Pd6Cu2Sb (palladium copper antimonide) (C2/m), Mössbauer hyperfine parameters of 121Sb
functional: DFT-r2SCAN
Sb Mössbauer isomer shift with respect to InSb: 2.08 mm/s
e²qQ for Sb: 2.09 mm/s
EFG tensor eigenvalue Vzz for Sb: -4.77 ×10²¹ V/m²
asymmetry parameter of the electric field gradient at Sb: 0.08

Ba2NpCmO6 (C2/m)
functional: r2SCAN+U
EFG tensor eigenvalue Vzz for Ba: -7.60 ×10²¹ V/m²
asymmetry parameter of the electric field gradient at Ba: 0.65
absolute value of the nuclear quadrupole coupling constant of barium: 43.4 MHz
highest NQR transition frequency for Ba: 23.2 MHz

amorphous Al22.2Zr14.8O63
functional: r2SCAN+rVV10
remark: a learned potential made the glass
mass density: 4.254 g/cm³
Young's modulus E: 151.442 GPa
average cation CN: 5.373
average distance between bonded atoms: 1.964 angstrom
energy of formation ΔEf: -3.402 eV atom⁻¹

P4/nmm HfSiS(001) on F-43m BeSe(110)
functional: r2SCAN+rVV10
remark: this method failed a lab check: work of separation
W_sep: 0.539 J m⁻²

Mg-Hf-Rh compound Mg3HfRh4 (P4/mmm)
functional: DFT-r2SCAN
ρ × λ (worst axis): 13.5 ×10⁻¹⁶ Ω m²

NpCuAs2 (P4/nmm)
functional: DFT-r2SCAN
PDOS(EF) of neptunium 6d orbitals per eV per atom of Np: 0.16
PDOS(EF) of neptunium 5f orbitals per eV per atom of Np: 0.68
PDOS(EF) of copper 3d orbitals per eV per atom of Cu: 0.049
PDOS(EF) of arsenic 4s orbitals per eV per atom of As: 0.017
PDOS(EF) of arsenic 4p orbitals per eV per atom of As: 0.19

F2 O4 Pb2 Se1 (C2/c)
functional: DFT-r2SCAN
number of electrons in occupied 6s states per Pb atom: 1.9
occupied Pb 6s band centre relative to the VBM: -5.09 eV
number of electrons in occupied 6p states per Pb atom: 0.7
occupied Pb 6p band centre relative to the VBM: -3.85 eV
number of electrons in occupied 4p states per Se atom: 1.4
occupied Se 4p band centre relative to the VBM: -5.84 eV

ordered BaMg2.5Zn2.5 (Pmmm)
functional: DFT-r2SCAN
modulus of rigidity: 21.7 GPa
elastic modulus: 54.6 GPa
Poisson's ratio: 0.26
ρ: 4.16 g/cm³
bulk modulus under hydrostatic loading: 37.6 GPa
universal anisotropy factor AU: 0.41

ordered Rb0.5K1.5NpSe3 (C2/m)
functional: r2SCAN+rVV10
n-type DOS effective mass: 17 m₀
Nc at 300 K: 1.7e+21 cm^-3
E(next same-spin CB) − E(lowest CB): 0.09 eV
effective hole mass: 1.9 m₀
valence-band density-of-states effective mass: 2.5 m₀
VB effective density of states at 300 K: 1e+20 cm^-3

Lu2Co2O3Se2 (I4/mmm)
functional: PBEsol+DMFT
remark: not the ground state
maximum long-time d-shell magnetic moment in the paramagnetic phase: 2.764 μB
largest instantaneous d-shell magnetic moment: 2.812 μB

CdMoF6 (cadmium molybdenum fluoride) (R-3)
functional: DFT-PBEsol
softest optical mode frequency at q = 0 (negative if unstable): 86.46 1/cm

a-Ta2O5/ML MoTe2 gate stack
functional: r2SCAN with hybrid band edges
remark: a learned potential made the glass; this method failed its lab check
CBO (Ta2O5 relative to MoTe2): 0.472 eV
VBO (hole barrier): 3.834 eV